| Compound | Space group | Case | Theory | Surface ionisation energy [eV] |
|---|---|---|---|---|
| Mg3VO4 | P2/c, No. 13 | (10-1) surface, outermost layer Mg3VO4, subsurface Mg3VO4, from the bulk band edges | HSE06 | 3.0 |
| HgBe26Se27 | F-43m, No. 216 | (110) surface | r²SCAN | 6.1 |
| CsLa(SO4)2 | P21/c, No. 14 | (100) surface, outermost layer Cs, subsurface 2 O, from the bulk band edges | r²SCAN | 5.9 |
| RbCeTe2 | R-3m | (10-14) surface, ending in Te over RbCe, from the bulk band edges | r2SCAN+rVV10 | 4.0 |
| PdZrF6 | R-3, No. 148 | (0001) surface, outermost layer a half-occupied layer of Pd, subsurface 3 F, from the bulk band edges | HSE06 | 9.4 |
| tetragonal double perovskite Sr2GaSbO6 | - | (001) surface, outermost layer Sr2O2, subsurface GaSbO4, from the bulk band edges | HSE06 | 4.9 |
| RbNaO | P4/nmm, No. 129 | (100) surface, outermost layer a half-occupied layer of RbNaO, subsurface RbNaO, from the bulk band edges | r²SCAN | 2.3 |
| Nb2PS10 | P21212, No. 18 | (010) surface, outermost layer S, subsurface 4 S, from the bulk band edges | r2SCAN+rVV10 | 6.0 |